Simulation summary

hexagonal RbSrCO3F in P-6m2 was studied in r²SCAN, where its phonon entropy at 50 K equals 22.4 J/(mol K), its phonon entropy at 100 K equals 68.6 J/(mol K), its phonon entropy at 200 K equals 139.3 J/(mol K), its phonon entropy at 298 K equals 187.6 J/(mol K), its phonon entropy at 600 K equals 287.0 J/(mol K) and its phonon entropy at 1000 K equals 368.9 J/(mol K).
Within r2SCAN+rVV10, monoclinic CuAgSb2Se4 in C2 is found to have a phonon entropy at 50 K of 70.4 J/(mol K), a phonon entropy at 100 K of 160.0 J/(mol K), a phonon entropy at 200 K of 281.6 J/(mol K), a phonon entropy at 298 K of 357.6 J/(mol K), a phonon entropy at 600 K of 494.4 J/(mol K) and a phonon entropy at 1000 K of 596.0 J/(mol K).
orthorhombic RhInZnO4 in Imma was studied in r²SCAN, where its phonon entropy at 50 K equals 7.7 J/(mol K), its phonon entropy at 100 K equals 31.5 J/(mol K), its phonon entropy at 200 K equals 85.4 J/(mol K), its phonon entropy at 298 K equals 133.0 J/(mol K), its phonon entropy at 600 K equals 238.7 J/(mol K) and its phonon entropy at 1000 K equals 324.1 J/(mol K).
monoclinic BaS4O13 in C2/c was studied in r²SCAN, where its phonon entropy at 50 K equals 49 J/(mol K), its phonon entropy at 100 K equals 126 J/(mol K), its phonon entropy at 200 K equals 256 J/(mol K), its phonon entropy at 298 K equals 360 J/(mol K), its phonon entropy at 600 K equals 594 J/(mol K) and its phonon entropy at 1000 K equals 797 J/(mol K).
Within r2SCAN+rVV10, orthorhombic Ag3Ho2CsTe5 in Cmcm is found to have a phonon entropy at 50 K of 116 J/(mol K), a phonon entropy at 100 K of 257 J/(mol K), a phonon entropy at 200 K of 431 J/(mol K), a phonon entropy at 298 K of 538 J/(mol K), a phonon entropy at 600 K of 728 J/(mol K) and a phonon entropy at 1000 K of 868 J/(mol K).
Within r2SCAN+rVV10, Cs3TaSe4 in Pnma is found to have a phonon entropy at 50 K of 100.8 J/(mol K), a phonon entropy at 100 K of 199.2 J/(mol K), a phonon entropy at 200 K of 321.6 J/(mol K), a phonon entropy at 298 K of 396.8 J/(mol K), a phonon entropy at 600 K of 534.4 J/(mol K) and a phonon entropy at 1000 K of 636.0 J/(mol K).
Within r²SCAN, monoclinic holmium pentaphosphide (HoP5) in P2_1/m is found to have a phonon entropy at 50 K of 12.0 J/(mol K), a phonon entropy at 100 K of 42.0 J/(mol K), a phonon entropy at 200 K of 101.4 J/(mol K), a phonon entropy at 298 K of 148.2 J/(mol K), a phonon entropy at 600 K of 244.2 J/(mol K) and a phonon entropy at 1000 K of 318.0 J/(mol K).
Within r2SCAN+rVV10, rhombohedral AlSiS in R-3m is found to have a phonon entropy at 50 K of 3.9 J/(mol K), a phonon entropy at 100 K of 16.2 J/(mol K), a phonon entropy at 200 K of 43.2 J/(mol K), a phonon entropy at 298 K of 66.0 J/(mol K), a phonon entropy at 600 K of 113.1 J/(mol K) and a phonon entropy at 1000 K of 150.0 J/(mol K).
Within r2SCAN+rVV10, tetragonal SnHgK2Se4 in I-42m is found to have a phonon entropy at 50 K of 66.4 J/(mol K), a phonon entropy at 100 K of 155.2 J/(mol K), a phonon entropy at 200 K of 275.2 J/(mol K), a phonon entropy at 298 K of 350.4 J/(mol K), a phonon entropy at 600 K of 488.0 J/(mol K) and a phonon entropy at 1000 K of 589.6 J/(mol K).
Within r²SCAN, SnO(SeO3) in Ima2 is found to have a phonon entropy at 50 K of 12.0 J/(mol K), a phonon entropy at 100 K of 37.8 J/(mol K), a phonon entropy at 200 K of 87.6 J/(mol K), a phonon entropy at 298 K of 127.8 J/(mol K), a phonon entropy at 600 K of 216.0 J/(mol K) and a phonon entropy at 1000 K of 288.6 J/(mol K).
Within r²SCAN, SrPdPt2O6 in Cmmm is found to have a phonon entropy at 50 K of 12 J/(mol K), a phonon entropy at 100 K of 47 J/(mol K), a phonon entropy at 200 K of 121 J/(mol K), a phonon entropy at 298 K of 188 J/(mol K), a phonon entropy at 600 K of 336 J/(mol K) and a phonon entropy at 1000 K of 457 J/(mol K).
Ba2HfSnO6 in Fm-3m was studied in r²SCAN, where its phonon entropy at 50 K equals 19 J/(mol K), its phonon entropy at 100 K equals 69 J/(mol K), its phonon entropy at 200 K equals 166 J/(mol K), its phonon entropy at 298 K equals 242 J/(mol K), its phonon entropy at 600 K equals 398 J/(mol K) and its phonon entropy at 1000 K equals 521 J/(mol K).
orthorhombic gadolinium fluoride sulfate (Gd(SO4)F) in Pnma was studied in r²SCAN, where its phonon entropy at 50 K equals 12.6 J/(mol K), its phonon entropy at 100 K equals 42.7 J/(mol K), its phonon entropy at 200 K equals 98.7 J/(mol K), its phonon entropy at 298 K equals 142.1 J/(mol K), its phonon entropy at 600 K equals 238.7 J/(mol K) and its phonon entropy at 1000 K equals 320.6 J/(mol K).
hexagonal-diamond Ge in P63/mmc was studied in r²SCAN, where its phonon entropy at 50 K equals 3.2 J/(mol K), its phonon entropy at 100 K equals 10.0 J/(mol K), its phonon entropy at 200 K equals 22.4 J/(mol K), its phonon entropy at 298 K equals 31.2 J/(mol K), its phonon entropy at 600 K equals 47.9 J/(mol K) and its phonon entropy at 1000 K equals 60.5 J/(mol K). As measured, Ge (cubic, Fd-3m) has a standard entropy of 31.1 J/(mol K) (298 K).
hexagonal WTiZnBa3O9 in P6_3mc was studied in r²SCAN, where its phonon entropy at 50 K equals 36 J/(mol K), its phonon entropy at 100 K equals 114 J/(mol K), its phonon entropy at 200 K equals 256 J/(mol K), its phonon entropy at 298 K equals 369 J/(mol K), its phonon entropy at 600 K equals 600 J/(mol K) and its phonon entropy at 1000 K equals 783 J/(mol K).
Within r2SCAN+U, CoCuO2 delafossite is found to have a phonon entropy at 50 K of 4.0 J/(mol K), a phonon entropy at 100 K of 16.0 J/(mol K), a phonon entropy at 200 K of 42.0 J/(mol K), a phonon entropy at 298 K of 66.4 J/(mol K), a phonon entropy at 600 K of 123.6 J/(mol K) and a phonon entropy at 1000 K of 171.6 J/(mol K).